Simulation summary

[DFT-r2SCAN] SrHfPb2O6 (F-43m): formation energy = -2.35 eV/atom
[r2SCAN+rVV10] ZrSnSi2Se6 (C2): formation energy = -0.76 eV/atom
[DFT-r2SCAN] CoRhAs (Pnma): formation energy = -0.25 eV/atom
[PBE+D3] MnNi (P4/mmm): formation energy = -0.16 eV/atom
[DFT-r2SCAN] Rb2Cu3AcF12 (R-3m): formation energy = -2.71 eV/atom
[DFT-r2SCAN] Yb3Ga5O12 (Ia-3d): formation energy = -2.65 eV/atom
[vdW-DF2] Ti2NbMoSi4 (Pmmm): formation energy = -0.11 eV/atom
[r2SCAN+U] BaErMn2O5 (P4/nmm): formation energy = -2.85 eV/atom
[DFT-PBE] 2-MnP4: formation energy = -0.39 eV/atom
[r2SCAN+U+rVV10] RbTlWBr6 (P-31c): formation energy = -0.95 eV/atom
[DFT-r2SCAN] V8Co (I4/mmm): formation energy = -0.07 eV/atom
[PET-OMAD-S (machine-learned potential)] Y2CuIn (P4/mmm): formation energy = -0.39 eV/atom
[MACE-MPA-0 (machine-learned potential)] Ca3Au2Cd2Sb4 (P-3m1): formation energy = -0.65 eV/atom
[DFT-r2SCAN] KTl2TmF6 (P21/c): formation energy = -3.16 eV/atom
[DFT-r2SCAN] Sr3SiO5 (P4/ncc): formation energy = -3.22 eV/atom
[r2SCAN+rVV10] RbHg2F8 (C2/m): formation energy = -1.51 eV/atom